According to r2SCAN, Au3 Pt2 (#166) has a density of states within about 0.2 eV of the Fermi level of 0.429 states/eV per atom.
At the OFR2 level, Nb2 Ru1 (#140) shows a density of states within about 0.2 eV of the Fermi level of 1.047 states/eV per atom.
According to PBEsol, Fe3Cu4Ga (P4/mmm) (on the lattice of Fe3Co4Ga) has a density of states within about 0.2 eV of the Fermi level of 0.667 states/eV per atom, a spin polarisation near the Fermi level of -44.94 % and a largest spin moment on one atom of 2.508 μB.
At the HSE06 level, TiWPtAl3 (Amm2) (-1% uniaxial strain along [010]) shows a density of states within about 0.2 eV of the Fermi level of 0.202 states/eV per atom, an energy relative to the unstrained cell of 0.649 meV/atom and a uniaxial stress, positive in tension of -1.517 GPa.
According to WC, Ti2V3Rh (R-3m) has a density of states within about 0.2 eV of the Fermi level of 0.665 states/eV per atom.
According to LDA (VWN), Ag2 Sb1 Se4 Sn1 (#10) (-3.6% (001) biaxial strain) has a density of states within about 0.2 eV of the Fermi level of 0.214 states/eV per atom.
According to WC, TaNbWRu3 (P4mm) has a density of states within about 0.2 eV of the Fermi level of 0.904 states/eV per atom.
According to r2SCAN, Fe1 Ni5 (#189) (at the lattice parameters of PdNi5) has a density of states within about 0.2 eV of the Fermi level of 0.972 states/eV per atom, a spin polarisation near the Fermi level of -69.08 % and a largest spin moment on one atom of 3.130 μB.
At the HSE06 level, Al1 Pt4 Ti1 (#65) shows a density of states within about 0.2 eV of the Fermi level of 0.341 states/eV per atom.
At the LDA level, Ba1 Cr1 F6 (#166) (at a pressure of 12 GPa) shows a density of states within about 0.2 eV of the Fermi level of 0.833 states/eV per atom, a spin polarisation near the Fermi level of 100 % and a largest spin moment on one atom of 1.753 μB.
According to SOGGA, C1 Ga2 Mn2 Sc2 (#12) has a density of states within about 0.2 eV of the Fermi level of 0.611 states/eV per atom.
At the HSE06 level, fluorite-type PtIn2 (-1.2% (111) biaxial strain) shows a density of states within about 0.2 eV of the Fermi level of 0.325 states/eV per atom, a mean Fermi velocity of 13.34 10⁵ m/s, an energy relative to the unstrained cell of 3.611 meV/atom and a mean in-plane stress, positive in tension of -2.244 GPa.
At the HSE06 level, the (100) surface of CaZn2Al2 (I4/mmm) (4.1 Å film) shows a density of states within about 0.2 eV of the Fermi level of 0.480 states/eV per atom.
At the LDA level, the (100) surface of Ni3Al2 (Fdd2) (8.4 Å film) shows a density of states within about 0.2 eV of the Fermi level of 0.657 states/eV per atom.
At the PBEsol level, Cr6 Ir1 Rh1 (#200) (-2% (001) biaxial strain) shows a density of states within about 0.2 eV of the Fermi level of 1.473 states/eV per atom, an energy relative to the unstrained cell of 16.78 meV/atom and a mean in-plane stress, positive in tension of -11.47 GPa.
According to PBEsol, BaAuZn2Ga (I4mm) has a density of states within about 0.2 eV of the Fermi level of 0.549 states/eV per atom, a shear modulus (Hill average) of 14.38 GPa, a Young's modulus (Hill average) of 40.10 GPa, an elastic constant C11 of 108.8 GPa, an elastic constant C12 of 22.67 GPa and an elastic constant C13 of 55.08 GPa.
At the r2SCAN level, ordered Ta0.5Nb1.5Ni (#42) (at the lattice parameters of TaW3Ni2) shows a density of states within about 0.2 eV of the Fermi level of 1.015 states/eV per atom.
At the r2SCAN level, beta-MoB (Cmcm) shows a density of states within about 0.2 eV of the Fermi level of 0.419 states/eV per atom and a mean Fermi velocity of 6.096 10⁵ m/s.
According to rev-vdW-DF2, ordered VSi0.5Ge0.5 (#47) has a density of states within about 0.2 eV of the Fermi level of 0.740 states/eV per atom and a mean Fermi velocity of 4.137 10⁵ m/s.
According to r2SCAN, Ba2Mn2O5 (P4/mmm) (remark: not the ground state) has a density of states within about 0.2 eV of the Fermi level of 0.209 states/eV per atom, a spin polarisation near the Fermi level of 93.96 % and a largest spin moment on one atom of 3.444 μB.
At the r2SCAN level, SrMgGa4 (P-6m2) shows a density of states within about 0.2 eV of the Fermi level of 0.249 states/eV per atom.
At the PBEsol level, Cu1 Sn1 Sr1 (#194) shows a density of states within about 0.2 eV of the Fermi level of 0.906 states/eV per atom, a shear modulus (Hill average) of 19.54 GPa, a Young's modulus (Hill average) of 51.52 GPa, an elastic constant C11 of 90.25 GPa, an elastic constant C12 of 53.29 GPa and an elastic constant C13 of 35.06 GPa.
At the HSE06 level, Hf4 Hg1 Pd1 (#123) shows a density of states within about 0.2 eV of the Fermi level of 0.457 states/eV per atom.
According to AM05, C4 Ta1 V2 W1 (#156) has a density of states within about 0.2 eV of the Fermi level of 0.822 states/eV per atom.